- cubic Mg<sub>3</sub>CdS<sub>4</sub> (P-43m): SCAN volume of the conventional unit cell 185.4 Å³, number of formula units Z 1, volume per atom 23.17 Å³